First-principles data

Fe5Co (P-62m) | r2SCAN | conventional cell volume (Z = 1) 59.19 Å³
MgSc3Pd2 (P4/mmm) | HSE06 | cell volume V (6 atoms) 117.9 Å³ | volume per atom 19.65 Å³
Sc2Se2O6ClF (Pm) | PBEsol | conventional cell volume 198.9 Å³ | number of atoms in the cell 12 | volume per atom 16.57 Å³
CsVSe3 (C2221) | PBEsol | cell volume 545.8 Å³ | number of atoms in the cell 20 | volume per atom 27.29 Å³
Ni2CoAl4 (P4/mmm) | PBEsol | cell volume V (Z = 1) 90.42 Å³
ZrSeS2 (Pm) | r2SCAN+rVV10 | unit cell volume (8 atoms) 174.6 Å³ | volume per atom 21.82 Å³
SrGe2Te3 (Immm) | PBEsol | volume of the conventional unit cell (Z = 2) 354.6 Å³
BaAg2PtSi (I4mm) | r2SCAN | volume of the unit cell (10 atoms) 220.6 Å³